crystal	symmetry	case	theory	remark	result
Zr2VAl	P4/mmm	-	DFT (r2SCAN)	-	zirconium 4d occupation number per atom 3.2; occupied Zr 4d band center relative to the Fermi level -1.83 eV; vanadium 3d occupation number per atom 3.8; occupied V 3d band center relative to the Fermi level -1.55 eV; aluminum 3p occupation number per atom 2.4; occupied Al 3p band center relative to the Fermi level -2.46 eV
ZnSe	-	C_i diffusion, q = 0, unpaired electrons: 2	RPA+ on HSE06's orbitals	If the spin changes on the way, to 0 unpaired electrons, the barrier in r2SCAN could be as low as 0.99 eV; If the spin changes on the way, to 0 unpaired electrons, the barrier in HSE06 could be as low as 0.88 eV; In r2SCAN, in the smaller cell, this record's own spin lies at only 0.86 eV at the highest saddle of the path with 0 unpaired electrons; this method missed its lab check	E_mig for diffusion in three dimensions 1.32 eV
Rh2GaGe	Fm-3m	-	DFT (PBEsol)	-	lowest optical phonon frequency at Γ (imaginary shown as negative) 139.2 cm^-1
Y2AgZn4Al3	P-4m2	neutral aluminum vacancy (VAl) (4-fold site), 30 atoms per supercell, pure elements as reference	DFT (r2SCAN)	doubtful	E_form 1.51 eV